crystal & space group & theory & AMSET electron drift mobility at T = 900 K [cm²/(V s)] & (S²σ)_max (n-type, T = 900 K, AMSET) [μW/(cm K²)] & Seebeck coefficient calculated with AMSET at 900 K and an electron concentration of 10¹⁹ cm⁻³ [μV/K] & peak dimensionless figure of merit for electron carriers at 900 K with an assumed phonon thermal conductivity κ$_{ph}$ & AMSET-calculated n-type mobility at 900 K along the axis with the second-highest mobility [cm²/(V s)] & intrinsic electron–polar-phonon scattering rate at 900 K [per ps] \\
\hline
wurtz-stannite Li$_{2}$CdSnS$_{4}$ & - & AMSET without the carriers' screening of phonons (r²SCAN's bands fitted to HSE06's, with spin-orbit coupling) & 19 & 2.9 & -281 & 0.23 & 17 & 254.2 \\
CsYZnTe$_{3}$ & Cmcm & AMSET without the carriers' screening of phonons (r²SCAN's bands fitted to HSE06's, with spin-orbit coupling) & 6 & 5.9 & -436 & 0.43 & 2 & 455.8 \\